DFT results

r2SCAN+rVV10 run on Hf3Bi2Te2 (space group C2/m) finished: resistivity–mean free path product along the worst axis = 136 ×10⁻¹⁶ Ω m²
DFT (r2SCAN) run on ordered Sr0.5Ca0.5Ir (space group Amm2) finished: resistivity–mean free path product along the worst axis = 32.6 ×10⁻¹⁶ Ω m²
DFT (r2SCAN) run on Ru5Al4Ge (space group P4/mmm) finished: resistivity–mean free path product along the worst axis = 9.73 ×10⁻¹⁶ Ω m²
DFT (r2SCAN) run on CaCoIn6 (space group P4/mmm) finished: resistivity–mean free path product along the worst axis = 21.6 ×10⁻¹⁶ Ω m²